Calculated properties

HgAsP (#156), (11-20) surface, film 10.5 angstroms in thickness by DFT-PBEsol → mean nearest-neighbour distance 2.528 angstrom, extent of the slab's atomic coordinates along the surface normal 8.732 angstrom, shortest nearest-neighbor distance 2.325 angstrom
Li2GaBS4 (#82), keeping the Li2ScBS4 lattice by DFT-r2SCAN → mean nearest-neighbour distance 2.156 angstrom, mean Ga-site bond distance (CN = 4) 2.337 angstrom
TiCo2Pt (#123), under biaxial strain of -2.25% in the (001) plane, other dimensions fixed by DFT-r2SCAN (remark: doubtful) → mean nearest-neighbour distance 2.553 angstrom, shortest center-to-vertex distance in the Co coordination polyhedron 2.553 angstrom, first-shell Co bond distance (max.) 2.615 angstrom
Ti2IrSi3 (#123), keeping the Ru2IrSi3 lattice by DFT-r2SCAN → mean nearest-neighbour distance 2.541 angstrom, mean Ti-site bond distance (CN = 8) 2.548 angstrom
AgGaGeSe4 (#82), uniaxial ε_[100] = +2.4%, ε⊥ = 0 by DFT-r2SCAN → mean nearest-neighbour distance 2.434 angstrom, shortest center-to-vertex distance in the Ag coordination polyhedron 2.671 angstrom, first-shell Ag bond distance (max.) 2.672 angstrom
YGaSnSi (P4/mmm), on the lattice of YGaSiGe by DFT-r2SCAN → mean nearest-neighbour distance 2.833 angstrom, mean Sn-site bond distance (CN = 12) 3.135 angstrom